- lanthanum oxysulfate [C2/c], neutral V$_\text{O}$ defect, Wyckoff site 8f, x = 0.09, y = 0.37, z = 0.79, O-rich chemical potential: r2SCAN formation energy before geometry optimization 3.43 eV, change in total magnetic moment 0.0 Bohr magnetons
- LaNi$_{2}$Si [R-3m], neutral V$_\text{La}$ defect, La-rich regime: r2SCAN formation energy before geometry optimization 3.70 eV, change in total magnetic moment 0.0 Bohr magnetons
- MgPt$_{5}$P [P4/mmm], neutral V$_\text{Pt}$ defect, Wyckoff position 4i (0, 0.5, 0.29), Pt-rich limit: r2SCAN formation energy before geometry optimization 1.56 eV, change in total magnetic moment 0.0 Bohr magnetons
- BaSb$_{2}$B$_{4}$O$_{12}$ [C2/c], neutral V$_\text{B}$ defect, Wyckoff site 8f, x = 0.12, y = 0.03, z = 0.89, B-rich chemical potential: r2SCAN formation energy before geometry optimization 11.26 eV, change in total magnetic moment 1 Bohr magnetons
- Zr$_{5}$MnSb$_{3}$ [P-62m], neutral V$_\text{Zr}$ defect, 3g site at (0.71, 0, 0.5), under Zr-rich conditions: r2SCAN formation energy before geometry optimization 1.99 eV, change in total magnetic moment 0.0 Bohr magnetons
- AgMg$_{2}$AlS$_{4}$ [I-42m], neutral V$_\text{S}$ defect, S-rich regime: r2SCAN formation energy before geometry optimization 4.73 eV, change in total magnetic moment 0.0 Bohr magnetons
- kagome FeSn [P6/mmm], neutral Fe vacancy, Fe-rich: r2SCAN formation energy before geometry optimization 0.80 eV, change in total magnetic moment -2.5 Bohr magnetons
- BaAg2SnS4 [I222], neutral S vacancy, S-rich: r2SCAN formation energy before geometry optimization 2.60 eV, change in total magnetic moment 0.0 Bohr magnetons
- Zr$_{2}$Ni$_{12}$P$_{7}$ [P-6], neutral V$_\text{Ni}$ defect, 3k site at (0.54, 0.11, 0.5), Ni-rich conditions: r2SCAN formation energy before geometry optimization 0.58 eV, change in total magnetic moment 0.0 Bohr magnetons
- SrMn2Sb2 [P-3m1], neutral Mn vacancy, Mn-rich: r2SCAN+rVV10 formation energy before geometry optimization 1.48 eV, change in total magnetic moment 5 Bohr magnetons
- tetragonal barium magnesium disilicate, neutral V$_\text{Ba}$ defect, Ba-rich regime: r2SCAN formation energy before geometry optimization 11.53 eV, change in total magnetic moment 2 Bohr magnetons
- Ti$_{4}$C$_{3}$N [R-3m], neutral V$_\text{C}$ defect, 3a site (0, 0, 0), C-rich conditions: r2SCAN formation energy before geometry optimization 1.73 eV, change in total magnetic moment 0.0 Bohr magnetons
- MnSc2Se4 [Fd-3m], neutral Sc vacancy, Sc-rich: r2SCAN formation energy before geometry optimization 8.03 eV
- scandium digermanide [Cmcm], neutral V$_\text{Sc}$ defect, Sc-rich regime: r2SCAN formation energy before geometry optimization 4.10 eV, change in total magnetic moment 0.0 Bohr magnetons
- ZnTa$_{2}$(P$_{2}$O$_{7}$)$_{3}$ [P2$_{1}$/c], neutral V$_\text{O}$ defect, 4e (0.14, 0.5, 0.4), O-rich environment: r2SCAN formation energy before geometry optimization 4.27 eV, change in total magnetic moment 0.0 Bohr magnetons
- ordered GaAs$_{0.75}$P$_{0.25}$ [P-43m], neutral V$_\text{Ga}$ defect, Ga-rich regime: r2SCAN formation energy before geometry optimization 4.20 eV, change in total magnetic moment 0.9 Bohr magnetons